Rh4Zn3Al (I4/mmm) was studied in PBEsol+DMFT, where its Sommerfeld coefficient γ equals 8.392 mJ/(mol K²).